DFT results

NaMnSi2O6 in C2/c, Sn substituting for Mn, 1 in 4 | r²SCAN+rVV10 | total magnetization of the cell: 13 μB | max. atomic spin moment ms: 4.263 μB